Calculated properties

Crystal, Symmetry, measured, Functional, Remark, Result
scheelite ZrGeO₄, -, -, "r2SCAN, quasi-harmonic to first order, at constant pressure, with the electrons' part, if any", -, heat capacity at constant pressure at 300 K by r2SCAN 108.0 J/(mol K)
α-MnAs, P63/mmc, "heat capacity 66.2 J/(mol K) (301 K, ferromagnetic state, below the transition)", r²SCAN, -, isochoric heat capacity (50 K) 13.4 J/(mol K); isochoric heat capacity (100 K) 32.2 J/(mol K); isochoric heat capacity (200 K) 44.2 J/(mol K); isochoric heat capacity (298 K) 47.2 J/(mol K); isochoric heat capacity (600 K) 49.2 J/(mol K); isochoric heat capacity (1000 K) 49.6 J/(mol K)
amorphous FeCoBP (atomic ratio Fe:Co:B:P = 51:12:26:11), -, -, r²SCAN, a learned potential made the glass, vibrational entropy at 300 K 2.75 k_B per atom; zero-point energy 55.2 meV/atom
Zr3ZnAl3, C2/m, -, r²SCAN, -, energy above hull 75 meV/atom; cohesive energy 4.65 eV/atom; states at Fermi level 0.54 per eV per atom; unenhanced Sommerfeld coefficient 8.89 mJ/(mol K²); density 5.30 g/cm³